First-principles data

Task: estimate the HSE06 + spin-orbit coupling result for electrons in α-GaPO4 [P3121].
Answer: peak thermoelectric power factor per relaxation time at 300 K 2.9 ×10¹⁰ W/(m K² s), peak thermoelectric power factor per relaxation time at 600 K 8.2 ×10¹⁰ W/(m K² s) and peak thermoelectric power factor per relaxation time at 900 K 14 ×10¹⁰ W/(m K² s)